Computed values

trigonal TaWSe$_{3}$Te [P3m1, #156], neutral Te-site vacancy, 24-atom supercell / optB88-vdW (remark: doubtful) / average DOS within approximately ±0.4 eV of the Fermi level: 0.477 states/eV per atom
Ta [Im-3m] / WC / average DOS within approximately ±0.4 eV of the Fermi level: 1.276 states/eV per atom
trigonal W$_{2}$C [P-31m, #162], Ti substitutional on W, Ti doping level: 16.7% / SCAN / average DOS within approximately ±0.4 eV of the Fermi level: 0.417 states/eV per atom
rock salt InN, P substitutional on N, on 1 of 16 sublattice sites / PBEsol / average DOS within approximately ±0.4 eV of the Fermi level: 0.068 states/eV per atom
tetragonal TiIn$_{2}$ [P4/mmm, #123] / PBE / average DOS within approximately ±0.4 eV of the Fermi level: 0.761 states/eV per atom / degree of spin polarisation around E$_{F}$: 2.16 % / maximum atom-resolved spin moment: 0.711 μB
trigonal AuSbAsCl [P3m1, #156], external pressure of 4 GPa / r2SCAN+rVV10 / average DOS within approximately ±0.4 eV of the Fermi level: 0.383 states/eV per atom
Ti2SiGe [Pmmm] / SCAN / average DOS within approximately ±0.4 eV of the Fermi level: 0.567 states/eV per atom
TiN [I4/mmm], under +0.75% of biaxial strain in the (001) plane / PBEsol / average DOS within approximately ±0.4 eV of the Fermi level: 0.412 states/eV per atom